Computed values

We ran r2SCAN meta-GGA on orthorhombic MgSc$_2$Se$_4$ (Imma) and found that its shear modulus is 37 GPa and its Young's modulus is 92 GPa.
When monoclinic TaOBr$_3$ (C2/m) is calculated with r²SCAN+rVV10, the energy above hull (E$_{hull}$) is 0.0 meV per atom, the crystal binding energy relative to isolated atoms is 4.78 eV/atom, the ρ is 5.62 g/cc and the formation energy E$_f$ calculated with spin–orbit coupling (SOC) is -1.647 eV/atom.
When trigonal InCuTiCl$_6$ (P312) (+1.5% equibiaxial strain in (0001), other strain components zero) is calculated with HSE06 hybrid DFT, the calculated VBM–CBM gap is 1.48 eV.
We ran DFT (PBEsol) on a (100)-oriented surface of tetragonal Np$_2$Pd$_2$In (P4/mbm) (film 7.5 angstroms in thickness) (remark: not the ground state) and found that its calculated VBM–CBM gap is 0.00 eV.
We ran r²SCAN+rVV10 and r²SCAN on Mg2TeSe (Cm) (remark: signs depend on the cell's orientation) and found that its piezoelectric constant e$_{31}$ is 0.10 C/m2, its piezoelectric constant e$_{32}$ is -0.18 C/m2, its piezoelectric constant e$_{33}$ is 0.10 C/m2 and its piezoelectric constant e$_{35}$ is -0.12 C/m2.
When orthorhombic Ca$_2$Au (Cmce) (uniaxial strain ε = -1% along [100]) is calculated with HISS (remark: without LO-TO splitting), the ω$_{max}$(Γ) is 175 cm^-1.
We ran r2SCAN meta-GGA on triclinic Tl$_2$MgNiAl$_4$F$_{18}$ (P$\bar{1}$) and found that its compression modulus is 56 GPa.
We ran HSE06 hybrid DFT on a Se-site vacancy ($\mathrm{V_{Se}}$) in orthorhombic SbAsSe$_3$ (Pnma) (Wyckoff position 4c at (0.5, 0.25, 0.12)) and found that its transition level (2−/2+) above E$_v$ is 0.78 eV and its transition level (2−/2+) below E$_c$ is 0.15 eV.
When a (11$\bar{2}$0)-oriented surface of rhombohedral Co$_2$PdNi$_4$ (R$\bar{3}$m) (film 3.8 angstroms in thickness) is calculated with r²SCAN+rVV10, the vacuum work function is 4.45 eV.
When triclinic C$_{20}$H$_{16}$Cl$_4$Cu$_4$N$_4$ (P$\bar{1}$) is calculated with HLE17, the calculated direct band gap is 1.851 eV.
When CrH16C8O2Br2 (P-1) is calculated with r²SCAN+rVV10, the energy above hull (E$_{hull}$) is 140 meV per atom, the crystal binding energy relative to isolated atoms is 4.19 eV/atom and the ρ is 2.24 g/cc.
We ran r²SCAN with spin–orbit coupling on monoclinic AuGaTe (P2$_1$/c) and found that its valence-band spin splitting is 0.00 meV, its k-linear spin-splitting coefficient of the valence band is 0.00 eV Å, its CB spin splitting is 0.00 meV and its spin-splitting parameter α of the conduction band is 0.00 eV Å.
When substitutional Mo on the vanadium site ($\mathrm{Mo_{V}}$) in triclinic BiZn$_2$VO$_6$ (P$\bar{1}$) is calculated with r²SCAN with HSE06 band edges, the number of unpaired electrons in the +1 charge state is 0.00 and the number of unpaired electrons in the 0 charge state is 1.
When tetragonal LaRhPtP$_2$ (P4/nmm) is calculated with r2SCAN meta-GGA (remark: metallic, and in good metals electrons carry most of the heat), the K/μ is 2.31, the longitudinal sound velocity v$_L$ is 5.08 km s⁻¹, the transverse sound velocity is 2.66 km s⁻¹, the v$_m$ is 2.98 km s⁻¹, the Debye temperature is 341 K and the minimum lattice contribution to the thermal conductivity is 0.86 W m-1 K-1.
When CrSbO4 (Cmmm) is calculated with r²SCAN+U, the high-frequency edge of the phonon DOS is 807 cm^-1, the highest zone-centre LO frequency is 788 cm^-1, the arithmetic mean of the phonon frequencies is 423 cm^-1, the Debye temp. (from avg. phonon frequency) is 811 K, the largest phonon band gap is 43 cm^-1 and the ZPVE is 78.6 meV per atom.
When monoclinic FrMnF$_4$·2H$_2$O (C2/c) is calculated with r²SCAN+U, the average net Bader charge per Fr atom is 0.95 e, the average net Bader charge per Mn atom is 2.03 e, the average net Bader charge per O atom is -1.29 e, the average net Bader charge per H atom is 0.65 e and the average net Bader charge per F atom is -0.75 e.